When Sn3Pt3Zr2Hf [Amm2, No. 38] (in the unit cell of HfZr2Pt3Zn3) is calculated with r²SCAN, the density of states within about 0.2 eV of the Fermi energy is 0.664 states/eV per atom.

We ran r2SCAN+rVV10 on C13H14O3S [P-1, No. 2] and found that its me* at 12° from the ab-plane normal is 1.6 m0, its electron effective mass me* at 21° to [110] is 4.9 m0 and its electron effective mass me* at 9° to [1−10] is 19 m0.

When Nb2CaF12 [C2, No. 5] is calculated with r2SCAN+rVV10, the B/G is 1.69, the vl is 3.01 km/s, the transverse acoustic velocity is 1.73 km/s, the average sound speed v_avg is 1.92 km/s, the Debye temperature TD is 236 K and the κL,min is 0.61 W m-1 K-1.

When AlW2B [P63/mmc, No. 194] is calculated with r²SCAN, the boron electric field gradient (Vzz) is -0.06 ×10²¹ V/m², the asymmetry parameter η of the B EFG tensor is 0.00, the B quadrupolar coupling constant CQ (absolute value) is 0.057 MHz and the highest pure quadrupole resonance frequency of boron is 0.028 MHz.

We ran HSE06 on Al3GaMg2O8 [R3m, No. 160] ((10-10)-plane biaxial strain: -1.2%) and found that its atomic volume is 9.4 Å³/atom.

We ran r²SCAN on the (110) facet of IrBaP [P213, No. 198] (Ba-terminated, with IrBaP beneath) and found that its shift of the outer Ba atoms toward the vacuum, relative to the slab midplane is -0.13 angstrom.

We ran LDA on the (100) surface of MgLu2Ge2 [P4/mbm] (14.1 Å film) and found that its WF is 3.47 eV.

We ran r²SCAN on CuPtNiMn [F-43m, No. 216] and found that its net spin moment is 1.17 Bohr magnetons per atom.

We ran r2SCAN+rVV10 on CsLuZnS3 [Cmcm] and found that its atomic volume is 25.8 Å³/atom.

When the (101) facet of Sc5S7 [C2/m, No. 12] (S-terminated, with S, S and Sc beneath) is calculated with r²SCAN, the γ_surf is 0.64 J m⁻².

We ran r2SCAN+rVV10 on UNBr (uranium nitride bromide) [R-3m, No. 166] and found that its U-projected spin moment magnitude from a calculation with spin-orbit coupling is 1.45 μ_B and its total spin moment M_spin with spin–orbit coupling (SOC) is 1.87 μB per formula unit.

When Pb4Zr3TiO12 (PZT 75/25) [P1, No. 1] is calculated with r²SCAN, the hull distance is 35 meV per atom, the atomisation energy per atom is 6.02 eV per atom, the density is 7.92 g cm⁻³ and the formation energy with SOC is -2.597 eV per atom.

We ran r²SCAN on Mn2Hf [P63/mmc, No. 194] and found that its shear elastic modulus is 85 GPa and its Young's modulus (Y) is 191 GPa.

When CuTiBaAs2 [I-4m2, No. 119] is calculated with r²SCAN, the reflectivity for light of wavelength 450 nm is 38 %, the reflectivity for light of wavelength 550 nm is 36 %, the reflectivity for light of wavelength 633 nm is 32 % and the reflectivity for light of wavelength 650 nm is 32 %.

We ran r²SCAN on CuPdCoTi [P4mm, No. 99] and found that its E_f is -0.31 eV per atom.

We ran HSE06+SOC on ReTi2B2 [P4/mbm, No. 127] and found that its intrinsic σ/τ along the a axis at 300 K is 220 ×10¹⁸ per Ω m s, its intrinsic σ/τ along the a axis at 600 K is 220 ×10¹⁸ per Ω m s, its intrinsic σ/τ along the a axis at 900 K is 220 ×10¹⁸ per Ω m s, its intrinsic σ/τ along c at 300 K is 620 ×10¹⁸ per Ω m s, its intrinsic σ/τ along c at 600 K is 620 ×10¹⁸ per Ω m s and its intrinsic σ/τ along c at 900 K is 620 ×10¹⁸ per Ω m s.

We ran r²SCAN on AuPt2Ti2 [P4/mbm, No. 127] and found that its nearest-neighbour Ti–Pt distance is 2.59 angstrom and its nearest-neighbour Pt–Au distance is 2.92 angstrom.

When Sn2Mo [I4/mcm, No. 140] is calculated with LDA, the E_f is -0.05 eV per atom.

When Li4CuAgGe2 [I-42d] is calculated with r2SCAN+rVV10, the net spin moment is 0.00 Bohr magnetons per atom.

When NiAg3Al [Cm] is calculated with MS-B86bl, the density of states within about 0.4 eV of the Fermi energy is 0.695 states/eV per atom.

When Al8Au4SrSi [P4mm, No. 99] is calculated with r²SCAN, the stiffness coefficient c11 is 171 GPa, the stiffness coefficient c12 is 56.1 GPa, the stiffness coefficient c13 is 79.0 GPa, the stiffness coefficient c33 is 157 GPa, the stiffness coefficient c44 is 57.9 GPa and the stiffness coefficient c66 is 38.6 GPa.

When RhSrF6 [Fm-3m, No. 225] is calculated with r²SCAN, the mean Bader effective charge QB of Rh is 2.09 e and the mean Bader effective charge QB of F is -0.64 e.

We ran r²SCAN on CaGe2 (calcium digermanide) [P-3m1, No. 164] and found that its CIE 1976 lightness is 75, its a* is -1, its colour coordinate b* is -5 and its CIELAB chroma C* is 5.

When ilmenite-type MnSnO3 [R-3] is calculated with HSE06, the calculated minimum vertical gap between the valence and conduction bands is 2.46 eV.

We ran r2SCAN+rVV10 on Ag5AsSe4Cl2 [Amm2, No. 38] and found that its hole mass parallel to the c-axis is 0.74 m0, its mh* along b is 1.0 m0 and its effective hole mass parallel to a is 2.4 m0.

When MgSrO2 [P4/nmm, No. 129] is calculated with DD-RSH-CAM, the calculated band gap Eg is 6.40 eV.

We ran SevenNet-l3i5 (machine-learned potential) on TaGeSi [C2/m, No. 12] and found that its E_f is -0.20 eV per atom.

We ran r²SCAN on ZrPdZn2 [F-43m] and found that its calculated band gap Eg is 0.00 eV.

When CuPtZr4 [Cmmm, No. 65] is calculated with r²SCAN, the ρλ product along the least favorable axis is 17.3 ×10⁻¹⁶ Ω m².

We ran r²SCAN on PbTl2Ca7N2 [Cmmm, No. 65] and found that its C_abs/V of a small sphere in water (400–700 nm) is 18 μm²/μm³ and its C_abs/V of a small sphere in water (700–1350 nm) is 8.9 μm²/μm³.

We ran PBEsol+SOC on AlZnIr2 [P4/mmm, No. 123] and found that its Eliashberg coupling constant λ is 0.15, its proportion of the total e-ph coupling strength λ carried by the three lowest-lying branches is 49 %, its Tc is 0.00 K, its superconducting Tc from anisotropic theory is 0.00 K, its renormalized Sommerfeld coefficient γ0(1 + λep) is 2.9 mJ/(K² mol of formula units) and its N(EF) for both spins is 0.26 per eV per atom.

When WSe2 (tungsten diselenide) [P63mc, No. 186] is calculated with rVV10, the E_f is -0.45 eV per atom. In the lab, WSe2 (P63/mmc) shows a formation enthalpy of -185.5 kJ/mol (powder, 298.15 K, fluorine combustion calorimetry).